Task: estimate the DFT (r2SCAN) result for Cu<sub>3</sub>TaSe<sub>2</sub>S<sub>2</sub> (Cmm2) (remark: signs depend on the cell's orientation).
Answer: ions' part of the Pockels coefficient (r51) 0.07 pm/V, ions' part of the Pockels coefficient (r13) 0.17 pm/V, ions' part of the Pockels coefficient (r23) -0.10 pm/V, ions' part of the Pockels coefficient (r33) -0.02 pm/V and ions' part of the Pockels coefficient (r42) -0.15 pm/V

Q: What does r2SCAN and r2SCAN+rVV10 give for ordered MgSe<sub>0.75</sub>S<sub>0.25</sub> (Pmn2<sub>1</sub>) (remark: signs depend on the cell's orientation)?
A: The ions' part of the Pockels coefficient (r33) is -1.41 pm/V, the ions' part of the Pockels coefficient (r13) is 0.49 pm/V, the ions' part of the Pockels coefficient (r23) is 0.49 pm/V, the ions' part of the Pockels coefficient (r42) is 0.42 pm/V and the ions' part of the Pockels coefficient (r51) is 0.41 pm/V.